Calculated properties

ScCu2 (space group I4/mmm) / GGA-PBE / conventional cell volume (Z = 2) 91.62 Å³
LaAu3C3 (space group P-1) / r²SCAN / conventional cell volume 940.8 Å³ / number of formula units Z 8 / volume per atom 16.80 Å³